Calculated properties

orthorhombic Pt3Pd2Mn3 in Cmmm, #65; r2SCAN; magnetisation: 0.40 T; spin polarisation at Fermi level: -20 %
triclinic PdLiH2F8 in P-1, #2; r2SCAN+rVV10; magnetisation: 0.091 T
monoclinic WNb9O25 in C2, #5; r2SCAN+U; magnetisation: 0.022 T; spin polarisation at Fermi level: 74 %
tetragonal Pt2Ni9Co in P4/mmm, #123; r2SCAN; magnetisation: 0.83 T; spin polarisation at Fermi level: -74 %